DFT results

According to r2SCAN with hybrid band edges, GaO<sub>0.91</sub>N<sub>0.39</sub> in contact with gallium nitride (remark: a learned potential made the glass) has a valence-edge offset (barrier for holes from GaN into GaO0.91N0.39) of 0.02 eV.

At the r2SCAN with HSE06 band edges level, Pb<sub>3</sub>Tc deposited on hafnium oxide (remark: a learned potential made the glass; doubtful) shows a Schottky barrier height for holes of 3.776 eV.

According to r2SCAN with HSE06 band edges, beryllium deposited on alumina (remark: a learned potential made the glass; doubtful) has a Schottky barrier height for holes of 4.74 eV.

According to r2SCAN with hybrid band edges, Ge<sub>0.6</sub>Hf<sub>0.4</sub>O<sub>2</sub> in contact with gallium nitride (remark: a learned potential made the glass) has a valence-edge offset (barrier for holes from GaN into Ge<sub>0.6</sub>Hf<sub>0.4</sub>O<sub>2</sub>) of 1.485 eV.

According to r2SCAN with HSE06 band edges, AgCd deposited on alumina (remark: a learned potential made the glass; doubtful) has a Schottky barrier height for holes of 4.335 eV.

At the r2SCAN with HSE06 band edges level, Ru<sub>3</sub>W deposited on hafnium oxide (remark: a learned potential made the glass; doubtful) shows a Schottky barrier height for holes of 3.54 eV.

According to r2SCAN+rVV10 with HSE06 band edges, the 1T-TaS<sub>2</sub>/single-layer bismuth oxybromide contact (remark: this method failed a lab check: a barrier's change between two contacts, against spectra) has a Schottky barrier height for holes of 2.722 eV.

According to r2SCAN with HSE06 band edges, crystalline Zr<sub>3</sub>MoN<sub>4</sub> deposited on zirconia, interfacial oxygen 4.5 nm⁻² (remark: a learned potential made the glass; doubtful) has a Schottky barrier height for holes of 3.583 eV.

At the r2SCAN with HSE06 band edges level, W<sub>3</sub>Nb deposited on silica (remark: a learned potential made the glass; doubtful) shows a Schottky barrier height for holes of 5.053 eV.

According to r2SCAN with HSE06 band edges, NbW deposited on silica (remark: a learned potential made the glass; doubtful) has a Schottky barrier height for holes of 5.431 eV.

According to r2SCAN with hybrid band edges, amorphous GaTaO4 on GaN (remark: a learned potential made the glass) has a valence-edge offset (barrier for holes from GaN into GaTaO<sub>4</sub>) of 1.234 eV.

At the r2SCAN with HSE06 band edges level, AlTi deposited on alumina (remark: a learned potential made the glass; doubtful) shows a Schottky barrier height for holes of 4.61 eV.

According to r2SCAN with HSE06 band edges, Zr<sub>3</sub>Mn deposited on hafnium oxide (remark: a learned potential made the glass; doubtful) has a Schottky barrier height for holes of 4.287 eV.

At the r2SCAN with HSE06 band edges level, the pentamagnesium digallide/β-Ga<sub>2</sub>O<sub>3</sub> (001) interface (remark: this method failed its lab check) shows a Schottky barrier height for holes of 4.32 eV.

According to r2SCAN with hybrid band edges, amorphous Zr0.7Sc0.3O1.85 on 4H-SiC (remark: a learned potential made the glass) has a valence-edge offset (barrier for holes from 4H-SiC into Zr<sub>0.7</sub>Sc<sub>0.3</sub>O<sub>1.85</sub>) of 2.212 eV.

According to r2SCAN with HSE06 band edges, Sr<sub>3</sub>Ti deposited on zirconia (remark: a learned potential made the glass; doubtful) has a Schottky barrier height for holes of 4.355 eV.

According to r2SCAN with HSE06 band edges, crystalline Mo<sub>3</sub>Zn deposited on alumina (remark: a learned potential made the glass; doubtful) has a Schottky barrier height for holes of 4.182 eV.

At the r2SCAN with HSE06 band edges level, Tl<sub>3</sub>Zn deposited on silica (remark: a learned potential made the glass; doubtful) shows a Schottky barrier height for holes of 5.426 eV.

According to r2SCAN with hybrid band edges, Zr<sub>0.9</sub>Mg<sub>0.1</sub>O<sub>1.9</sub> in contact with gallium nitride (remark: a learned potential made the glass) has a valence-edge offset (barrier for holes from GaN into Zr<sub>0.9</sub>Mg<sub>0.1</sub>O<sub>1.9</sub>) of 1.161 eV.

According to r2SCAN with HSE06 band edges, crystalline Re3Ru on amorphous HfO2 (remark: a learned potential made the glass; doubtful) has a Schottky barrier height for holes of 3.593 eV.

According to r2SCAN with HSE06 band edges, crystalline W<sub>3</sub>Tc deposited on alumina (remark: a learned potential made the glass; doubtful) has a Schottky barrier height for holes of 3.999 eV.

At the r2SCAN with hybrid band edges level, Sc<sub>0.9</sub>Ti<sub>0.1</sub>O<sub>1.55</sub> in contact with gallium nitride (remark: a learned potential made the glass) shows a valence-edge offset (barrier for holes from GaN into Sc<sub>0.9</sub>Ti<sub>0.1</sub>O<sub>1.55</sub>) of 1.058 eV.

According to r2SCAN with HSE06 band edges, Re3Mo on amorphous SiO2 (remark: a learned potential made the glass; doubtful) has a Schottky barrier height for holes of 5.128 eV.

At the r2SCAN with HSE06 band edges level, crystalline AuNi deposited on zirconia, interfacial oxygen 4.5 nm⁻² (remark: a learned potential made the glass; doubtful) shows a Schottky barrier height for holes of 2.356 eV.

At the r2SCAN with HSE06 band edges level, the terbium/AlGaAs<sub>2</sub> (001) interface (remark: this method failed a lab check: a barrier's change between two contacts on one III–V crystal; this method failed a lab check: a barrier's change between two nitrides or other such compounds on Si or Ge; 4f levels left out) shows a Schottky barrier height for holes of 1.46 eV.

At the r2SCAN with hybrid band edges level, Si<sub>0.8</sub>Al<sub>0.2</sub>O<sub>1.9</sub> in contact with 4H-SiC (remark: a learned potential made the glass) shows a valence-edge offset (barrier for holes from 4H-SiC into Si<sub>0.8</sub>Al<sub>0.2</sub>O<sub>1.9</sub>) of 3.29 eV.

According to r2SCAN with HSE06 band edges, largely disordered PtY deposited on zirconia, interfacial oxygen 2 nm⁻² (remark: a learned potential made the glass; doubtful) has a Schottky barrier height for holes of 4.286 eV.

According to r2SCAN with HSE06 band edges, Ru<sub>3</sub>Ca deposited on alumina (remark: a learned potential made the glass; doubtful) has a Schottky barrier height for holes of 4.973 eV.

According to r2SCAN with HSE06 band edges, crystalline Zr<sub>3</sub>TaN<sub>4</sub> deposited on zirconia, interfacial oxygen 7 nm⁻² (remark: a learned potential made the glass; doubtful) has a Schottky barrier height for holes of 3.694 eV.

According to r2SCAN with HSE06 band edges, crystalline Ti<sub>3</sub>MoN<sub>4</sub> deposited on alumina (remark: a learned potential made the glass; doubtful) has a Schottky barrier height for holes of 4.874 eV.

According to r2SCAN with HSE06 band edges, Hf<sub>3</sub>Pt deposited on alumina (remark: a learned potential made the glass; doubtful) has a Schottky barrier height for holes of 4.566 eV.

According to r2SCAN with hybrid band edges, Si<sub>0.57</sub>Hf<sub>0.43</sub>O<sub>1.26</sub>N<sub>0.49</sub> in contact with silicon (001) (remark: a learned potential made the glass; this method failed its lab check) has a valence-edge offset (barrier for holes from Si into Si<sub>0.57</sub>Hf<sub>0.43</sub>O<sub>1.26</sub>N<sub>0.49</sub>) of 2.72 eV and an E<sub>c</sub>(Si<sub>0.57</sub>Hf<sub>0.43</sub>O<sub>1.26</sub>N<sub>0.49</sub>) − E<sub>v</sub>(Si) of 3.05 eV.